Computed values

| Compound | Symmetry | System | Functional | Frequency at which the normalised accumulated lattice thermal conductivity reaches 50% [cm^-1] | Frequency at which the normalised accumulated lattice thermal conductivity reaches 90% [cm^-1] |
|---|---|---|---|---|---|
| HfH2Te | R3m, #160 | 300 K | r2SCAN meta-GGA | 67 | 123 |
| K3Pb2PaS6 | C2/m | at 300 K | r²SCAN+rVV10 | 30 | 127 |
| magnesium tin oxide (Mg2SnO4) | Pbam, #55 | 300 K | r2SCAN meta-GGA | 93 | 285 |
| Ti3O3N2 | Cmc21, #36 | 600 K | r2SCAN meta-GGA | 77 | 299 |